Simulation summary

AgAlO2 [P63/mmc], holes by PBEsol on HSE06 bands => conductivity mass at 300 K (a) 2.5 m_e, conductivity mass at 300 K (c) 3.1 m_e